| Compound | Symmetry | Theory | Volume of the conventional unit cell (12 atoms) [Å³] |
|---|---|---|---|
| FeAsS | P21/c | DFT-r2SCAN | 170.6 |